First-principles data

Cu2 S3 Si1 Te1 Zn1 [Cm], vacant copper site (VCu), growth conditions giving the lowest defect formation energy | r²SCAN with HSE06 band edges | formation energy for E<sub>F</sub> in the middle of the band gap: -0.10 eV